DFT (r2SCAN) run on Rh₂SnTe (P2₁/c, monoclinic) finished: unit cell volume (Z = 4) = 301.9 Å³